Calculated properties

Sr2Rh2Cu3 (#12) was studied in r²SCAN, where its elastic tensor component C11 equals 116 GPa, its elastic tensor component C12 equals 31.8 GPa, its elastic tensor component C13 equals 35.1 GPa, its elastic tensor component C22 equals 159 GPa, its elastic tensor component C23 equals 77.3 GPa and its elastic tensor component C33 equals 130 GPa.
Within r2SCAN+U, CeMn3Cr4O12 (#204) is found to have an elastic tensor component C11 of 394 GPa, an elastic tensor component C12 of 132 GPa and an elastic tensor component C44 of 105 GPa.
V5WSi2 (P-4m2) was studied in r²SCAN, where its elastic tensor component C11 equals 378 GPa, its elastic tensor component C12 equals 143 GPa, its elastic tensor component C13 equals 142 GPa, its elastic tensor component C33 equals 390 GPa, its elastic tensor component C44 equals 104 GPa and its elastic tensor component C66 equals 97.2 GPa.
RhGe4 (#152) was studied in r²SCAN, where its elastic tensor component C11 equals 174 GPa, its elastic tensor component C12 equals 81.1 GPa, its elastic tensor component C13 equals 65.7 GPa, its elastic tensor component C33 equals 208 GPa, its elastic tensor component C44 equals 59.2 GPa and its elastic tensor component C14 equals 10.5 GPa.
Within r²SCAN, Ag2BiScS4 (#10) is found to have an elastic tensor component C11 of 75.2 GPa, an elastic tensor component C12 of 52.1 GPa, an elastic tensor component C13 of 58.6 GPa, an elastic tensor component C22 of 130 GPa, an elastic tensor component C23 of 57.4 GPa and an elastic tensor component C33 of 118 GPa.
Within r2SCAN+rVV10, La5GeBi4 (#87) is found to have an elastic tensor component C16 of 18.7 GPa.
Within r²SCAN, Cu3Au-type VIr3 is found to have an elastic tensor component C11 of 582 GPa, an elastic tensor component C12 of 233 GPa and an elastic tensor component C44 of 285 GPa.
Within r2SCAN+rVV10, CrSBr (chromium thiobromide) (#59) is found to have an elastic tensor component C44 of 16.2 GPa, an elastic tensor component C55 of 17.7 GPa and an elastic tensor component C66 of 35.6 GPa.
Y3Mg2Pt3In (Amm2) was studied in r²SCAN, where its elastic tensor component C44 equals 31.5 GPa, its elastic tensor component C55 equals 38.8 GPa and its elastic tensor component C66 equals 41.8 GPa.
Within r²SCAN, Sr5Ag5Zn2 (C2/m) is found to have an elastic tensor component C44 of 16.3 GPa, an elastic tensor component C55 of 13.3 GPa, an elastic tensor component C66 of 16.6 GPa, an elastic tensor component C15 of 4.1 GPa, an elastic tensor component C25 of -2.0 GPa and an elastic tensor component C35 of 4.2 GPa.
Cu2ZrTeSeS (C2/m) was studied in r²SCAN, where its elastic tensor component C46 equals 1.3 GPa.
Within r2SCAN+U, NiAu2F8 (#14) is found to have an elastic tensor component C44 of 19.1 GPa, an elastic tensor component C55 of 36.2 GPa, an elastic tensor component C66 of 9.6 GPa, an elastic tensor component C15 of -0.6 GPa, an elastic tensor component C25 of -1.2 GPa and an elastic tensor component C35 of 8.7 GPa.
NbMn4Al (#216) was studied in r²SCAN, where its elastic tensor component C11 equals 212 GPa, its elastic tensor component C12 equals 66.8 GPa and its elastic tensor component C44 equals 92.2 GPa.
Within r²SCAN, Pd7In (Fm-3m) is found to have an elastic tensor component C11 of 206 GPa, an elastic tensor component C12 of 158 GPa and an elastic tensor component C44 of 68.9 GPa.
Within r²SCAN, Mg3Al14O24 (#8) is found to have an elastic tensor component C46 of -31.0 GPa.
PtGe (platinum monogermanide) (#12) was studied in r²SCAN, where its elastic tensor component C11 equals 167 GPa, its elastic tensor component C12 equals 114 GPa, its elastic tensor component C13 equals 131 GPa, its elastic tensor component C22 equals 178 GPa, its elastic tensor component C23 equals 150 GPa and its elastic tensor component C33 equals 273 GPa.